Nb3Te4 (P63/m)
functional: r2SCAN+rVV10
net magnetic moment: 0.00 μB per atom